orthorhombic Rh3GeBi2 [Cmc2_1, no. 36], (010) facet, 10.1 Å thin film / r²SCAN+D3(BJ) / theoretical band gap: 0.0 eV
orthorhombic Sr2Ca2FePtO8 [Amm2, no. 38] / r²SCAN-L / theoretical band gap: 0.0 eV
orthorhombic Rb2VCl6 [Immm, no. 71] / r²SCAN+U+rVV10 / theoretical band gap: 0.9 eV
trigonal Co2Fe4O9 [P-3c1, no. 165] / HSE06 hybrid DFT / theoretical band gap: 2.8 eV
CuMn2Ti3(PO4)6 [P1] / HSE06 hybrid DFT / theoretical band gap: 3.4 eV
orthorhombic GaAsSe [Pnma, no. 62] / HSE06 hybrid DFT / theoretical band gap: 1.7 eV
hexagonal YIr2In [P6_3/mmc, no. 194] / DFT-LDA / theoretical band gap: 0.0 eV
trigonal RbNpVCl6 [P-31c, no. 163] / r²SCAN+U+rVV10 / theoretical band gap: 1.9 eV
monoclinic Tl3HoSc2Te6 [C2/m, no. 12] / HSE06 hybrid DFT (remark: 4f levels left out) / theoretical band gap: 0.7 eV
tetragonal HfTiAg10 [I4/mmm, no. 139], uniaxial strain ∥ [001]: +0.5% / HSE06 hybrid DFT / theoretical band gap: 0.0 eV
monoclinic Rb3Na2IrO6 [C2/m, no. 12] / HSE06 hybrid DFT / theoretical band gap: 0.9 eV
tetragonal Fe4Cu5 [I4/mmm, no. 139] / HISS (remark: doubtful: it relaxed to a cell whose proportions differ from the given one's by over 8%) / theoretical band gap: 0.0 eV